Computed values

We ran r2SCAN+rVV10 on the gold fluoride AuF$_{3}$ (space group P6$_{1}$22) and found that its formation energy relative to the convex hull is 0.0 meV atom⁻¹, its atomisation energy per atom is 2.77 eV atom⁻¹, its crystallographic density D$_{x}$ is 7.11 g/cc and its spin-orbit-corrected formation energy per atom is -1.179 eV atom⁻¹. In experiments on it, the density is 6.75 g/cm³ (293 K) and the formation enthalpy is -363.6 kJ/mol (single crystal, 298 K). We ran DFT (r2SCAN) on the Y-Rh-Ga-Al compound YRhGaAl$_{4}$ (space group P4/mmm) and found that its Re(ε) at 633 nm is 4.8 and its imaginary part of the dielectric function at 633 nm is 21. We ran DFT (r2SCAN) on La4SeS3O4 (space group Cm) (at 2 GPa) and found that its longest Se–neighbour distance in the first coordination sphere is 2.225 angstrom and its ΔV/V is -2.096 %. When Sr$_{2}$CuO$_{2}$Br (space group R$\bar{3}$m) is calculated with DFT-PBEsol, the lowest optical-branch frequency at the BZ center (negative for an imaginary mode) is 57.02 1/cm, the directionally averaged lattice thermal conductivity κ$_{L}$ at 300 K is 4.623 W m⁻¹ K⁻¹, the lattice thermal conductivity perpendicular to the c axis at 300 K is 4.779 W m⁻¹ K⁻¹, the lattice contribution to the c-axis thermal conductivity at 300 K is 4.313 W m⁻¹ K⁻¹ and the lattice thermal conductivity (κ$_{xx}$ + κ$_{yy}$ + κ$_{zz}$)/3 at 300 K with one isotope per element is 4.671 W m⁻¹ K⁻¹. When the Fe-Co compound Fe$_{5}$Co (space group P$\bar{3}$m1) is calculated with DFT (r2SCAN), the average interband contribution to Im(ε) in the 800–2500 nm range is 25. When Ga$_{4}$As$_{3}$Bi (space group P$\bar{4}$3m) is calculated with PET-OMat-S+D3(BJ) (machine-learned potential), the formation energy per atom is -0.14 eV atom⁻¹. We ran DFT (r2SCAN) on the molybdenum technetium rhodium silicide MoTc$_{3}$Rh$_{2}$Si$_{6}$ (space group P3) and found that its formation energy per atom is -0.55 eV atom⁻¹. We ran DFT (r2SCAN) on the Rb-Pt compound RbPt$_{3}$ (space group Pmmn) and found that its DOS at E$_{F}$ is 0.57 per eV per atom. When the cesium niobium chloride CsNbCl$_{6}$ (space group C2/c) is calculated with r2SCAN+rVV10, the elastic constant C$_{11}$ is 29.3 GPa, the elastic constant C$_{12}$ is 7.8 GPa, the elastic constant C$_{13}$ is 8.8 GPa, the elastic constant C$_{22}$ is 24.9 GPa, the elastic constant C$_{23}$ is 9.6 GPa and the elastic constant C$_{33}$ is 27.1 GPa. We ran DFT-PBEsol on TiVSi (space group P4/nmm) (+2% uniaxial strain along [100]) and found that its N(E) within ~0.2 eV of E$_{F}$ is 0.520 states/eV per atom, its energy difference ΔE with respect to the unstrained lattice is -0.442 meV atom⁻¹ and its uniaxial stress σ (positive in tension) is -0.625 GPa. We ran DFT-PBEsol on Ba3La6CoRu2 (space group P-31m) and found that its lowest optical-branch frequency at the BZ center (negative for an imaginary mode) is 21.06 1/cm. When ordered ZnS$_{0.5}$Se$_{0.5}$ (space group I$\bar{4}$2d) is calculated with BLYP, the volume per atom is 22.7 Å³ per atom.